Calculated properties

DFT (r2SCAN) run on sodium lithium oxide (NaLi5O3) (space group No. 129) finished: unit cell volume = 154.8 Å³, number of atoms in the cell = 18
r²SCAN+U run on cesium copper titanium fluoride (Cs2Cu3TiF12) (space group No. 14) finished: unit-cell volume (36 atoms) = 567.4 Å³, volume per atom = 15.76 Å³
PET-OMat-S (machine-learned potential) run on PtNi3GeSi3 (space group No. 6) finished: unit cell volume = 106.7 Å³, number of atoms in the cell = 8
DFT (PBEsol) run on β-NiZn (space group Pm-3m) finished: cell volume (2 atoms) = 22.88 Å³, volume per atom = 11.44 Å³